{"compound": "rhombohedral Ir4 Mo1 Ti3", "space_group": "R-3m, rhombohedral", "method": "TM", "remark": "doubtful: it includes the strain energy of another functional's geometry", "E_form [eV/atom]": -0.56}
{"compound": "tetragonal Ga1 Li1 S2", "space_group": "I-42d, tetragonal", "method": "mBEEF", "E_form [eV/atom]": -1.19}
{"compound": "monoclinic C2H10Cl2N2", "space_group": "P21/c, monoclinic", "method": "r²SCAN+rVV10 shifted to the HSE06 gap", "long-wavelength index of refraction": 1.65, "clamped-ion dielectric permittivity ε(∞)": 2.71, "n(589 nm)": 1.66, "static electronic birefringence": 0.024, "birefringence at 589 nm": 0.026, "Vd": 56}
{"compound": "MnB4", "space_group": "Pnnm", "method": "r²SCAN", "stiffness coefficient c44 [GPa]": 256, "stiffness coefficient c55 [GPa]": 258, "stiffness coefficient c66 [GPa]": 243}
{"compound": "tetragonal As2 Ca1 Co2", "space_group": "I4/mmm, tetragonal", "system": "on the lattice of YCo2As2", "method": "r²SCAN", "total magnetic moment per atom [μB per atom]": 0.32}
{"compound": "monoclinic Na3 O8 P2 Y1", "space_group": "C2/m, monoclinic", "method": "r²SCAN", "electron DOS effective mass [m₀]": 0.51, "effective conduction band density of states (300 K) [cm⁻³]": 9.2e+18, "energy difference between the first and second conduction bands [eV]": 0.68, "effective mass (holes) [m₀]": 4.3, "hole DOS effective mass [m₀]": 8.7, "VB effective density of states at room temperature [cm⁻³]": 6.5e+20}
{"compound": "rhombohedral Ge1 La2 Mg1 O6", "space_group": "R-3, rhombohedral", "system": "P replacing Ge (PGe), 1 in 4", "method": "AM05", "calculated maximum bandgap in the neighbourhood of the Fermi energy [eV]": 4.050, "calculated E_gap (HOMO-LUMO) [eV]": 0.000}
{"compound": "orthorhombic In4 Mg1 Ni2 Sr1", "space_group": "Amm2, orthorhombic", "method": "r²SCAN", "E_form [eV/atom]": -0.28}
{"compound": "tetragonal Au1 Ba1 Ga2 Pd1", "space_group": "P4/nmm, tetragonal", "method": "r²SCAN", "λ_dip (reflectance) [nm]": 720, "R_min at the reflectivity dip [%]": 67}
{"compound": "tetragonal Ga1 Ir2 Mn1", "space_group": "P4/mmm, tetragonal", "method": "r²SCAN", "Ir-5d N(EF) per eV per Ir atom": 0.57, "Mn-3d N(EF) per eV per Mn atom": 0.34, "Ga-4s N(EF) per eV per Ga atom": 0.008, "Ga-4p N(EF) per eV per Ga atom": 0.099}
{"compound": "trigonal Hg4 Pb2 S1 Se5", "space_group": "P3m1, trigonal", "method": "r²SCAN", "median photon energy of the optical transitions [eV]": 3.366}
{"compound": "ZrMo2O8", "space_group": "C2/c", "system": "electrons", "method": "r²SCAN with spin–orbit coupling", "Seebeck coefficient at 600 K and a carrier concentration of 1e+18 cm⁻³ [μV K⁻¹]": -699, "Seebeck coefficient at 600 K and a carrier concentration of 1e+19 cm⁻³ [μV K⁻¹]": -501, "Seebeck coefficient at 600 K and a carrier concentration of 1e+20 cm⁻³ [μV K⁻¹]": -307, "Seebeck coefficient at 600 K and a carrier concentration of 1e+21 cm⁻³ [μV K⁻¹]": -138}
{"compound": "trigonal As2 La1 Li3", "space_group": "P-3m1, trigonal", "method": "r²SCAN", "La 5d electron count per atom (filled states)": 2.0, "La 4f electron count per atom (filled states)": 0.2, "band center ε_4f − E_VBM of occupied La states [eV]": -1.15, "As 4s electron count per atom (filled states)": 1.6, "band center ε_4s − E_VBM of occupied As states [eV]": -9.78, "As 4p electron count per atom (filled states)": 4.4}
{"compound": "trigonal Se4 Te2 Ti2 Zr1", "space_group": "P-3m1, trigonal", "method": "LDA", "remark": "doubtful: it includes the strain energy of another functional's geometry", "E_form [eV/atom]": -1.10}
{"compound": "RbTl2InCl6", "space_group": "R-3", "method": "r²SCAN+rVV10", "average volume of rubidium atoms by Bader partitioning [Å³]": 27.9, "average volume of thallium atoms by Bader partitioning [Å³]": 35.1, "average volume of indium atoms by Bader partitioning [Å³]": 13.3, "average volume of chlorine atoms by Bader partitioning [Å³]": 32.5}
{"compound": "SrGe0.75Hf0.25O3/SrGeO3 on SrGe0.75Hf0.25O3(001)", "method": "a dielectric-dependent hybrid with spin–orbit coupling", "remark": "this method failed a lab check: barrier for electrons", "conduction band offset of the second layer with respect to the first layer [eV]": -2.195}